DFT results

[r2SCAN+rVV10 and r2SCAN] K5Te3 [I4/m]: hole–LO-phonon Fröhlich coupling αh = 4.87, h⁺ polaron binding energy = 86 meV, ⟨ħω_LO⟩ = 16 meV